First-principles data

MnCmGe$_{2}$O$_{7}$ [Cmme, orthorhombic] by hybrid DFT (HSE06) => maximum magnitude of the sphere-integrated Cm moment 6.51 μ_B, largest unsigned sphere-projected magnetic moment among manganese sites 3.33 μ_B
Ac$_{3}$Al$_{2}$MoO$_{9}$ [P-3m1, trigonal] by hybrid DFT (HSE06) => largest unsigned sphere-projected magnetic moment among molybdenum sites 1.58 μ_B
Al$_{2}$CrF$_{9}$ [P-3m1, trigonal] by hybrid DFT (HSE06) => largest unsigned sphere-projected magnetic moment among chromium sites 2.42 μ_B
Sr$_{4}$CrRe$_{2}$O$_{12}$ [R-3m, rhombohedral] by hybrid DFT (HSE06) => largest unsigned sphere-projected magnetic moment among chromium sites 2.36 μ_B, largest unsigned sphere-projected magnetic moment among rhenium sites 0.21 μ_B
Pa$_{2}$ICl$_{8}$ [C2/m, monoclinic] by hybrid DFT (HSE06) => largest unsigned sphere-projected magnetic moment among protactinium sites 0.42 μ_B
SrWF$_{5}$ [C2/c, monoclinic] by hybrid DFT (HSE06) => largest unsigned sphere-projected magnetic moment among tungsten sites 1.45 μ_B
Ba$_{6}$RhSe$_{2}$Br$_{3}$ [C2/m, monoclinic] by hybrid DFT (HSE06) => largest unsigned sphere-projected magnetic moment among rhodium sites 0.12 μ_B
Fe$_{2}$ZrF$_{8}$ [C2/m, monoclinic] by hybrid DFT (HSE06) => largest unsigned sphere-projected magnetic moment among iron sites 3.44 μ_B